DFT results

Calculations on monoclinic Sr2PtZn (P21/m) with DFT-r2SCAN yield a density of states within about 0.2 eV of the Fermi level of 0.517 states/eV per atom.
Calculations on tetragonal Ru8Si (I4/mmm) (-1.2% uniaxial strain along [110]) with DFT-HSE06 yield a density of states within about 0.2 eV of the Fermi level of 0.618 states/eV per atom, an energy relative to the unstrained cell of 2.231 meV/atom and a uniaxial stress, positive in tension of -4.505 GPa.
With rev-vdW-DF2, we obtain for Mo2ZrSe5Te (P3m1) a density of states within about 0.2 eV of the Fermi level of 0.397 states/eV per atom.
Calculations on cubic Mg2PtAg (Fm-3m) with DFT-r2SCAN yield a density of states within about 0.2 eV of the Fermi level of 0.297 states/eV per atom, a mean Fermi velocity of 11.10 10⁵ m/s, a Drude plasma energy (mean over directions) of 7.768 eV and a resistivity times mean free path, ρλ (mean over directions) of 9.367 10⁻¹⁶ Ω m².